[r2SCAN+rVV10 with HSE06 band edges] Bi(0001) on top of ZnO(10−10): n-type Schottky barrier height = 0.351 eV
[r2SCAN with HSE06 band edges] IrGa deposited on ZnO(000-1) (remark: this method failed its lab check): n-type Schottky barrier height = 0.02 eV, p-type Schottky barrier height = 2.48 eV
[r2SCAN+rVV10 with HSE06 band edges] WC(10-11) on Mg2Ge(111) (remark: this method failed a lab check: a barrier's change between two metals on one substrate): n-type Schottky barrier height = -0.04 eV, p-type Schottky barrier height = 0.46 eV
[r2SCAN with HSE06 band edges] NbPt2 deposited on AlGaN2(10-10) (remark: this method failed its lab check): n-type Schottky barrier height = 2.04 eV, p-type Schottky barrier height = 2.14 eV